Calculated properties

| Compound | Symmetry | Method | Remark | Magnetic moment [μB per formula unit] |
|---|---|---|---|---|
| Ga<sub>2</sub>ZrBr<sub>6</sub> (gallium zirconium bromide) | P2<sub>1</sub>/c | r2SCAN+rVV10 | - | 0.00 |
| OsHCl<sub>6</sub> | C2/m | rev-vdW-DF2 | another spin order may be lower | 2.89 |
| CuCdSi3As5 | Cc | r2SCAN+rVV10 | - | 0.00 |
| Cr<sub>47</sub>FeC<sub>48</sub> (chromium iron carbide) | P-62m | r2SCAN | - | 0.00 |
| Y<sub>5</sub>Ta<sub>2</sub>N<sub>5</sub> (yttrium tantalum nitride) | I4/mmm | r2SCAN | - | 0.00 |
| Ca<sub>2</sub>ScNbO<sub>6</sub> (calcium scandium niobium oxide) | P2<sub>1</sub>/c | r2SCAN | - | 0.00 |
| V2Fe2PtNi3 | I4mm | r2SCAN | another spin order may be lower | 7.01 |
| SrN (strontium mononitride) | C2/m | r2SCAN+rVV10 | - | 0.00 |
| TbFeO3 | R3c | r2SCAN+U | 4f moments left out | 0.00 |
| PdF3 | R-3 | HSE06 | - | 1.0 |
| Ni<sub>5</sub>Co<sub>2</sub>Cu<sub>4</sub> intermetallic | Cm | r2SCAN | another spin order may be lower | 6.56 |
| CaMnInBr<sub>5</sub> (calcium manganese indium bromide) | C2/c | r2SCAN+U+rVV10 | - | 0.00 |
| Sc<sub>4</sub>MgHfOs<sub>4</sub> intermetallic | P4/m | PBEsol | - | 0.00 |
| A15 V3Ge | Pm-3n | r2SCAN+rVV10 | the magnetic order is undecided | 0.49 |
| Ac<sub>3</sub>AgSiSe<sub>7</sub> | P6<sub>3</sub> | r2SCAN+rVV10 | - | 0.00 |
| Zr<sub>5</sub>InB<sub>8</sub>Bi | P3m1 | r2SCAN+rVV10 | - | 0.00 |